First-principles data

crystal; theory; interband contribution to ε2 at 3 eV; interband contribution to ε2 at 5 eV
A15 AuTi3; r²SCAN; 11; 6.5